ScPt2Zn3 in P6/mmm, +1% biaxial strain in the (0001) plane, other dimensions held by DFT-r2SCAN => lowest optical phonon at the zone centre (negative if imaginary) 50.68 cm⁻¹
ZnS in P3m1 by DFT-PBEsol => lowest optical phonon at the zone centre (negative if imaginary) 33.10 cm⁻¹, mean lattice thermal conductivity at 300 K 30.52 W/(m K), lattice thermal conductivity across the c axis at 300 K 31.78 W/(m K), lattice thermal conductivity along the c axis at 300 K 27.99 W/(m K), mean lattice thermal conductivity at 300 K with a single isotope of each element 33.86 W/(m K); vs experiment: ZnS (phase not stated): thermal conductivity = 27.2 W/(m K) (293 K), thermal conductivity = 27 W/(m K) (grade ZnS(m)); ZnS (wurtzite, P63mc): thermal conductivity = 27 W/(m K) (in the basal plane)
Al<sub>2</sub>BP<sub>2</sub>As in P3m1 by DFT-r2SCAN => lowest optical phonon at the zone centre (negative if imaginary) 97.22 cm⁻¹, mean lattice thermal conductivity at 300 K 47.87 W/(m K), lattice thermal conductivity across the c axis at 300 K 51.74 W/(m K), lattice thermal conductivity along the c axis at 300 K 40.14 W/(m K), mean lattice thermal conductivity at 300 K with a single isotope of each element 48.22 W/(m K)
ZnCu<sub>2</sub>GeS<sub>2</sub>Se<sub>2</sub> in Fmm2 by DFT-PBEsol => lowest optical phonon at the zone centre (negative if imaginary) 66.02 cm⁻¹, mean lattice thermal conductivity at 300 K 7.509 W/(m K), mean lattice thermal conductivity at 300 K with a single isotope of each element 7.624 W/(m K)
In2GaPSb2 in P3m1 by DFT-PBEsol => lowest optical phonon at the zone centre (negative if imaginary) 33.94 cm⁻¹, mean lattice thermal conductivity at 300 K 12.17 W/(m K), lattice thermal conductivity across the c axis at 300 K 12.72 W/(m K), lattice thermal conductivity along the c axis at 300 K 11.08 W/(m K), mean lattice thermal conductivity at 300 K with a single isotope of each element 12.27 W/(m K)
IrCoHf<sub>2</sub>La in Cmcm by MACE-MPA-0 (machine-learned potential) => lowest optical phonon at the zone centre (negative if imaginary) 24.08 cm⁻¹
GaZn<sub>2</sub>Nb in P4/mmm, -0.75% strain applied along the [100] axis by PET-OMat-S (machine-learned potential) => lowest optical phonon at the zone centre (negative if imaginary) 138.8 cm⁻¹
ZnCoHf in Cmcm by DFT-HSE06 => lowest optical phonon at the zone centre (negative if imaginary) 117.5 cm⁻¹
BiLiOSe in P4/nmm, biaxial ε<sub>∥</sub> = -0.75%, (001) plane by DFT-r2SCAN => lowest optical phonon at the zone centre (negative if imaginary) 36.89 cm⁻¹, mean electronic relative permittivity 7.723, long-wavelength refractive index (mean over directions) 2.779
CaMnF6 in R-3, -3% uniaxial strain along [0001] by SevenNet-l3i5 (machine-learned potential) => lowest optical phonon at the zone centre (negative if imaginary) 43.31 cm⁻¹
Sn<sub>2</sub>RbCsO<sub>3</sub> in R-3m, at 6 gigapascals by DFT-r2SCAN => lowest optical phonon at the zone centre (negative if imaginary) 78.91 cm⁻¹
BiIn<sub>2</sub>Ni<sub>4</sub>Ti<sub>4</sub>Sb in I-4 by PET-OMat-S+D3(BJ) (machine-learned potential) => lowest optical phonon at the zone centre (negative if imaginary) 89.24 cm⁻¹
cubic ReO<sub>3</sub> by DFT-PBEsol => lowest optical phonon at the zone centre (negative if imaginary) 369.4 cm⁻¹, electron-phonon coupling constant λ 0.200, electrons' mean free path at 300 K 26.54 nm
MnP-type PdSi in Pnma, biaxial ε<sub>∥</sub> = -2%, (001) plane by DFT-PBEsol => lowest optical phonon at the zone centre (negative if imaginary) 102.3 cm⁻¹
Ti<sub>2</sub>ZrO in Cmmm by DFT (LDA) => lowest optical phonon at the zone centre (negative if imaginary) 192.5 cm⁻¹
ZrSc<sub>2</sub>N<sub>2</sub> in R-3m by DFT-PBEsol => lowest optical phonon at the zone centre (negative if imaginary) 158.0 cm⁻¹, resistivity from phonons at 300 K (in the basal plane) 18.08 μΩ cm, resistivity from phonons at 300 K (along c) 43.99 μΩ cm, electron-phonon coupling constant λ 0.141, electrons' mean free path at 300 K 14.90 nm
SnPdTi in F-43m, in the HfPdSn lattice by DFT-HSE06 => lowest optical phonon at the zone centre (negative if imaginary) 169.5 cm⁻¹
rhombohedral Bi<sub>2</sub>Te<sub>3</sub>, [11-20] axis strained by +3%, remaining dimensions unchanged by GFN1-xTB (tight binding) => lowest optical phonon at the zone centre (negative if imaginary) 42.81 cm⁻¹
Pt2RhCu3 in P4/mmm by DFT-PBEsol => lowest optical phonon at the zone centre (negative if imaginary) 65.86 cm⁻¹
GaCu<sub>2</sub>Sr in C2/m by PET-OMAD-S (machine-learned potential) => lowest optical phonon at the zone centre (negative if imaginary) 59.29 cm⁻¹
RbLiMgO2 in C2/m by DFT-PBEsol => lowest optical phonon at the zone centre (negative if imaginary) 42.44 cm⁻¹
AuNaS<sub>2</sub> in C2/m by MACE-MPA-0 (machine-learned potential) => lowest optical phonon at the zone centre (negative if imaginary) 61.58 cm⁻¹
L21 SnPd<sub>2</sub>Hf by DFT-PBEsol => lowest optical phonon at the zone centre (negative if imaginary) 90.64 cm⁻¹
SrCa3O4 in Pm-3m, +3% biaxial strain in the (001) plane by DFT-r2SCAN => lowest optical phonon at the zone centre (negative if imaginary) 120.1 cm⁻¹, mean electronic relative permittivity 3.511, long-wavelength refractive index (mean over directions) 1.874, birefringence (extraordinary less ordinary index) 0.009
TlLa<sub>2</sub>Te in Cmcm by DFT-r2SCAN => lowest optical phonon at the zone centre (negative if imaginary) 33.23 cm⁻¹
La<sub>2</sub>Ge<sub>2</sub>Se in R-3m, at 2 gigapascals by PET-OMAD-S (machine-learned potential) => lowest optical phonon at the zone centre (negative if imaginary) 89.04 cm⁻¹
C<sub>4</sub>H<sub>3</sub>N<sub>3</sub> in Pc, at 1.5 gigapascals by HSE06+D3(BJ) => lowest optical phonon at the zone centre (negative if imaginary) 74.00 cm⁻¹
black P by rVV10 => lowest optical phonon at the zone centre (negative if imaginary) 130.1 cm⁻¹
SnHf<sub>3</sub>S<sub>7</sub>Se in P3m1 by PET-OMat-S+D3(BJ) (machine-learned potential) => lowest optical phonon at the zone centre (negative if imaginary) 18.05 cm⁻¹
In5PAs2Sb2 in Imm2, +3.6% shear strain between [100] and [001] by DFT-PBEsol => lowest optical phonon at the zone centre (negative if imaginary) 37.17 cm⁻¹
Pb<sub>3</sub>SnSe<sub>2</sub>Te<sub>2</sub> in Fmm2 by DFT (LDA) => lowest optical phonon at the zone centre (negative if imaginary) -25.70 cm⁻¹
TaB<sub>2</sub>F<sub>8</sub> in C2/m by r²SCAN+D3(BJ) => lowest optical phonon at the zone centre (negative if imaginary) 63.61 cm⁻¹